Calculated properties

Experiment gives AlP (F-43m) a refractive index of 3 (zincblende, 298 K).
Task: estimate the r2SCAN with independent particles and HSE06's gap, at 589 nm result for zinc-blende AlP in F4̄3m (at the r²SCAN equilibrium geometry).
Answer: optical refractive index 2.90 and birefringence Δn 0.000